compound & symmetry & method & result \\
\hline
SiGeO4 & F-43m & SevenNet-0 (machine-learned potential) & unit cell volume (24 atoms) 459.1 Å³ \\
Li$_{3}$OI & No. 194 & PBE & unit cell volume (10 atoms) 185.0 Å³; volume per atom 18.50 Å³ \\
PbCoIrO$_{6}$ & No. 162 & r²SCAN & unit cell volume (18 atoms) 206.8 Å³ \\
Mn(SO4)F & C2/c & r2SCAN+U & unit cell volume (56 atoms) 897.1 Å³ \\
GeHgMg$_2$O$_4$ & R3m & PBE+D3(BJ) & unit cell volume (hexagonal axes) 299.4 Å³; number of formula units Z 3; volume per atom 12.48 Å³ \\
Al$_{3}$GaIn$_{3}$Sb$_{7}$ & No. 160 & r²SCAN & unit cell volume (hexagonal axes) 1334 Å³; number of atoms in the cell 42; volume per atom 31.77 Å³ \\
CSi3 & Pm & LDA & unit cell volume 172.6 Å³; number of atoms in the cell 12 \\
DyCoAl$_{2}$ & Cmcm & PBEsol & unit cell volume (16 atoms) 270.3 Å³; volume per atom 16.89 Å³ \\